Computed values

Within PBEsol, TiCoIrAl (Pmmm) is found to have a volume of the unit cell (Z = 1) of 52.71 Å³.

hexagonal MoReSe4 (P-6m2, hexagonal) was studied in rev-vdW-DF2, where its volume of the unit cell equals 121.7 Å³, its number of formula units Z equals 1 and its volume per atom equals 20.28 Å³.

Within r2SCAN, orthorhombic copper cadmium tin selenide (Fmm2, orthorhombic) is found to have a volume of the unit cell of 786.8 Å³, a number of atoms in the cell of 32 and a volume per atom of 24.59 Å³.

tetragonal TiVMnFe (P4mm, tetragonal) was studied in r2SCAN, where its volume of the unit cell (4 atoms) equals 53.32 Å³ and its volume per atom equals 13.33 Å³.

Within rev-vdW-DF2, monoclinic In2Ga4Te3SSe2 (Cm, monoclinic) is found to have a volume of the unit cell of 702.7 Å³, a number of formula units Z of 2 and a volume per atom of 29.28 Å³.

LiLaSnP2 (Pnma) was studied in r2SCAN, where its volume of the unit cell (Z = 4) equals 492.4 Å³ and its volume per atom equals 24.62 Å³.

TiW2NbO8 (Pmmm) was studied in rSCAN, where its volume of the unit cell equals 133.1 Å³ and its number of formula units Z equals 1.

Within PBEsol, orthorhombic PdAu5Cu4 (Cmmm, orthorhombic) is found to have a volume of the unit cell of 290.3 Å³ and a number of formula units Z of 2.

trigonal Sn5SiGe6 (P31m, trigonal) was studied in GFN1-xTB (tight binding), where its volume of the unit cell (12 atoms) equals 325.9 Å³ and its volume per atom equals 27.16 Å³.

Within r2SCAN, CuAu3Sn4Sb4 (P-43m) is found to have a volume of the unit cell (Z = 1) of 304.5 Å³ and a volume per atom of 25.38 Å³.

tetragonal CaNi2P2 (I4/mmm, tetragonal) was studied in PBEsol, where its volume of the unit cell equals 138.1 Å³, its number of formula units Z equals 2 and its volume per atom equals 13.81 Å³.

Within rev-vdW-DF2, trigonal Ti2PtS2Se4 (P3m1, trigonal) is found to have a volume of the unit cell of 185.6 Å³ and a number of formula units Z of 1.

Within r2SCAN, Ba4Zr3Sn5O20 (R-3m) is found to have a volume of the unit cell (hexagonal axes) of 1330 Å³ and a number of atoms in the cell of 96.

Within PBEsol, hexagonal Ti2NbCu6 (P6/mmm, hexagonal) is found to have a volume of the unit cell of 116.7 Å³, a number of atoms in the cell of 9 and a volume per atom of 12.96 Å³.

AuInSe2 (P3m1) was studied in MACE-MPA-0 (machine-learned potential), where its volume of the unit cell (Z = 1) equals 120.2 Å³.

Within PET-OMAD-S (machine-learned potential), Mg2Zn3Se2Te3 (R3m) is found to have a volume of the unit cell (hexagonal axes) of 822.1 Å³, a number of formula units Z of 3 and a volume per atom of 27.40 Å³.

monoclinic Cu2Be5SiO8 (P2/m, monoclinic) was studied in r2SCAN+U, where its volume of the unit cell equals 125.0 Å³ and its number of atoms in the cell equals 16.

Within r2SCAN, tetragonal Ta4W3 (I4/mmm, tetragonal) is found to have a volume of the unit cell (Z = 2) of 238.1 Å³.

Within PBEsol, tetragonal Ag2PtH4 (I4/mmm, tetragonal) is found to have a volume of the unit cell of 146.4 Å³ and a number of atoms in the cell of 14.

trigonal Cd2Zn4SeTe5 (P3m1, trigonal) was studied in HSE06, where its volume of the unit cell (12 atoms) equals 359.8 Å³.

Within HSE06, Hg4Mg3Se2Te5 (R3m) is found to have a volume of the unit cell (hexagonal axes, 42 atoms) of 1374 Å³.

InPaF6 (R-3m) was studied in r2SCAN, where its volume of the unit cell (hexagonal axes) equals 448.1 Å³ and its number of formula units Z equals 3.

trigonal Ti2TaAlC2 (P3m1, trigonal) was studied in r2SCAN, where its volume of the unit cell equals 154.4 Å³, its number of formula units Z equals 2 and its volume per atom equals 12.86 Å³.

Within r2SCAN+U, Cu2Mo3O12 (R-3c) is found to have a volume of the unit cell (hexagonal axes, 102 atoms) of 1701 Å³.